First-principles data

r2SCAN+rVV10 run on Pt2Si2S3O3 in Cm, No. 8 (remark: doubtful: the cell and its end members may not have kept one structure) finished: mixing energy relative to PtSiS3 and PtSiO3 in the C2/m structure = 7.208 meV per atom